Formula	Space group	Method	Reflectance at a wavelength of 450 nm [%]	Reflectance at a wavelength of 550 nm [%]	Reflectance at a wavelength of 633 nm [%]	Reflectance at a wavelength of 650 nm [%]
La<sub>4</sub>PtAl<sub>12</sub>	Im-3m	r2SCAN	60	60	60	61